First-principles data

PET-MAD-S 1.6 (machine-learned potential) predicts that Nb6MoSn (space group Pm-3) has a unit-cell volume (Z = 1) of 147.2 Å³.
PBEsol gives Li₂GaPTe (space group P4/mmm) a unit-cell volume of 97.97 Å³ and a number of formula units Z of 1.